crystal & space group & theory & result \\
\hline
Sc₂MoAl₃ & R-3m & DFT (PBEsol) & cell volume (hexagonal axes) 319.3 Å³; number of formula units Z 3; volume per atom 17.74 Å³ \\
Nb₁₁Mo₆ReO₄₈ & P1 & hybrid DFT (HSE06) & cell volume (Z = 1) 918.1 Å³ \\